Mg5Pt (P-62m)
functional: r²SCAN
DOS at EF: 0.37 per eV per atom

PtBi2Te (R-3m)
functional: r2SCAN+rVV10
DOS at EF: 0.48 per eV per atom

Mg4Ir2SnSi (P-6m2)
functional: r²SCAN
DOS at EF: 0.29 per eV per atom

CaLaSn (P4/nmm)
functional: r²SCAN
DOS at EF: 0.40 per eV per atom

HfZr3Pt2 (P4mm)
functional: r²SCAN
DOS at EF: 0.47 per eV per atom

Rh2AuAl3 (P4/mmm)
functional: r²SCAN
DOS at EF: 0.26 per eV per atom

ordered Ga0.125Al0.875 (Fm-3m)
functional: r²SCAN
DOS at EF: 0.41 per eV per atom

NiRh6Ir (C2/m)
functional: r²SCAN
DOS at EF: 1.16 per eV per atom

TaFeNiRh (Pmmm)
functional: r²SCAN
DOS at EF: 0.34 per eV per atom

ScWIr6 (P4/mmm)
functional: r²SCAN
DOS at EF: 0.45 per eV per atom

Zr2Zn3Ga3 (Pmmm)
functional: r²SCAN
DOS at EF: 0.25 per eV per atom

YFe2As2 (I4/mmm)
functional: r²SCAN
DOS at EF: 0.30 per eV per atom

LaIr4Se8 (R-3m)
functional: r²SCAN
DOS at EF: 0.53 per eV per atom

YScMgAg (F-43m)
functional: r²SCAN
DOS at EF: 0.90 per eV per atom

Mg4Ir2GaSi (P-6m2)
functional: r²SCAN
DOS at EF: 0.49 per eV per atom

LaCo4Ga6 (P-6m2)
functional: r²SCAN
DOS at EF: 0.61 per eV per atom